Computed values

magnesium selenide (MgSe) in Pm-3n | r²SCAN+rVV10 | splitting of the top two valence bands 0.00 eV
holmium erbium silver selenide (HoErAg2Se4) in Cmm2 | DFT-r2SCAN | splitting of the top two valence bands 0.39 eV
RbK(OH)Br in P21/m | r²SCAN+rVV10 | splitting of the top two valence bands 0.00 eV
barium yttrium fluoride (Ba2YF7) in C2/c | DFT-r2SCAN | splitting of the top two valence bands 0.00 eV
elpasolite Cs2KInF6 in Fm-3m | DFT-r2SCAN | splitting of the top two valence bands 0.00 eV
barium zinc chloride (Ba2ZnCl6) in P21/c | r²SCAN+rVV10 | splitting of the top two valence bands 0.00 eV
magnesium tin germanide (Mg4SnGe) in R-3m | DFT-r2SCAN | splitting of the top two valence bands 0.00 eV
Na3Tm2ScO6 in C2/m | DFT-r2SCAN | splitting of the top two valence bands 0.00 eV
rubidium silver chloride (Rb6AgCl5) in C2/m | r²SCAN+rVV10 | splitting of the top two valence bands 2.52 eV
CeH2CP2O6 in C2/m | r²SCAN+U | splitting of the top two valence bands 0.00 eV
rubidium lithium zirconium sulfide (Rb2Li2ZrS4) in C2/m | DFT-r2SCAN | splitting of the top two valence bands 0.02 eV
cesium potassium gallium oxide (CsK4GaO4) in Pbca | DFT-r2SCAN | splitting of the top two valence bands 0.00 eV